| Crystal | Space group | Method | Result |
|---|---|---|---|
| Ba7Au2In2 | Cmmm | r2SCAN meta-GGA | convex hull distance ΔE_hull 86 meV/atom; energy of cohesion 2.81 eV per atom; electronic DOS g(E_F) 1.02 per eV per atom; bare electronic specific heat coefficient γ 26.5 mJ/(mol K²); crystal density 5.44 g/cc; formation energy per atom including spin-orbit coupling -0.461 eV per atom |
| Rh3Mg3Si8 | No. 216 | r2SCAN meta-GGA | convex hull distance ΔE_hull 39 meV/atom; energy of cohesion 4.64 eV per atom; electronic DOS g(E_F) 0.39 per eV per atom; bare electronic specific heat coefficient γ 12.9 mJ/(mol K²); crystal density 4.47 g/cc |
| Sc3Te | No. 123 | r2SCAN meta-GGA | convex hull distance ΔE_hull 113 meV/atom; energy of cohesion 4.17 eV per atom; electronic DOS g(E_F) 0.89 per eV per atom; bare electronic specific heat coefficient γ 8.40 mJ/(mol K²); crystal density 4.66 g/cc; formation energy per atom including spin-orbit coupling -0.579 eV per atom |
| NiLa2Si | No. 160 | r2SCAN meta-GGA | convex hull distance ΔE_hull 28 meV/atom; energy of cohesion 4.87 eV per atom; electronic DOS g(E_F) 0.34 per eV per atom; bare electronic specific heat coefficient γ 3.20 mJ/(mol K²); crystal density 5.36 g/cc |